DFT results

Bi2Ba2O5 in P21/c, #14 by r2SCAN+D4 → volume of the conventional unit cell (18 atoms) 334.1 Å³, volume per atom 18.56 Å³